First-principles data

crystal & space group & case & method & theoretical band gap [eV] \\
\hline
monoclinic C₂O₆SbTl & No. 15 & - & hybrid DFT (HSE06) & 4.42 \\
orthorhombic Ni₃W & No. 59 & - & hybrid DFT (HSE06) & 0.00 \\
monoclinic Br₄RbU & No. 15 & - & hybrid DFT (HSE06) & 0.60 \\
monoclinic Lu₃MgN₅Zr & No. 8 & - & hybrid DFT (HSE06) & 1.29 \\
PtPdSi2 & Pmc21 & (010) surface, 6.0 Å film & DFT-LDA & 0.00 \\
triclinic AgO₁₀V₄ & No. 1 & - & hybrid DFT (HSE06) & 1.50 \\
KNi5Ge3 & P4/mmm & - & DFT (r2SCAN) & 0.00 \\
Sr3Co2O4Cl2 & I4/mmm & - & GW (G0W0 from r2SCAN) & 2.12 \\